DFT results

## GaPt4Ni4 [I4/mmm, tetragonal], (301) slab
RPBE results
adsorption energy of C by RPBE: 2.088 eV
adsorption energy of CH3 by RPBE: 0.63 eV
adsorption energy of C less that of CH3 by RPBE: 1.46 eV